Compound & Symmetry & Functional & Result \\
\hline
rhombohedral neodymium oxyfluoride & - & r2SCAN & number of electrons in occupied 5d states per Nd atom 1.1; occupied Nd 5d band centre relative to the VBM -2.33 eV; number of electrons in occupied 2p states per O atom 4.9; occupied O 2p band centre relative to the VBM -1.06 eV; number of electrons in occupied 2p states per F atom 5.6; occupied F 2p band centre relative to the VBM -3.84 eV \\
K7P4Pa & Pmn2_1, #31 & r2SCAN+rVV10 & number of electrons in occupied 3p states per K atom 6.0; occupied K 3p band centre relative to the VBM -14.32 eV; number of electrons in occupied 6d states per Pa atom 3.3; number of electrons in occupied 5f states per Pa atom 1.5; occupied Pa 5f band centre relative to the VBM -0.55 eV; number of electrons in occupied 3p states per P atom 4.3 \\
Ba2Ga3Ge & Fmmm, #69 & r2SCAN & number of electrons in occupied 4s states per Ge atom 1.4; centroid of the occupied Ge 4s PDOS (EF = 0) -8.45 eV; number of electrons in occupied 4p states per Ge atom 3.3; centroid of the occupied Ge 4p PDOS (EF = 0) -2.29 eV \\
Ca3Cu3Ge & C2/m, #12 & r2SCAN & number of electrons in occupied 3d states per Cu atom 9.8; centroid of the occupied Cu 3d PDOS (EF = 0) -2.99 eV; number of electrons in occupied 4s states per Ge atom 1.7; centroid of the occupied Ge 4s PDOS (EF = 0) -8.38 eV; number of electrons in occupied 4p states per Ge atom 3.9; centroid of the occupied Ge 4p PDOS (EF = 0) -2.41 eV \\
Co3Ga4 & R-3m, #166 & r2SCAN & number of electrons in occupied 3d states per Co atom 8.0; centroid of the occupied Co 3d PDOS (EF = 0) -1.64 eV; number of electrons in occupied 4s states per Ga atom 1.1; centroid of the occupied Ga 4s PDOS (EF = 0) -7.18 eV; number of electrons in occupied 4p states per Ga atom 2.2; centroid of the occupied Ga 4p PDOS (EF = 0) -4.15 eV \\
Ga2PdPt2 & R-3m, #166 & r2SCAN & number of electrons in occupied 4p states per Ga atom 2.1; centroid of the occupied Ga 4p PDOS (EF = 0) -4.63 eV \\
Cl6CuK2Yb & Fm-3m, #225 & r2SCAN+rVV10 & number of electrons in occupied 3p states per K atom 6.0; centroid of the occupied K 3p PDOS (EF = 0) -13.75 eV; number of electrons in occupied 5d states per Yb atom 1.9; number of electrons in occupied 4f states per Yb atom 13.4; centroid of the occupied Yb 4f PDOS (EF = 0) -1.31 eV; number of electrons in occupied 3d states per Cu atom 9.7 \\
CoGeMn2 & Imm2, #44 & r2SCAN & number of electrons in occupied 3d states per Mn atom 5.7; centroid of the occupied Mn 3d PDOS (EF = 0) -3.13 eV; number of electrons in occupied 3d states per Co atom 7.8; centroid of the occupied Co 3d PDOS (EF = 0) -2.79 eV; number of electrons in occupied 4s states per Ge atom 1.5; centroid of the occupied Ge 4s PDOS (EF = 0) -9.99 eV \\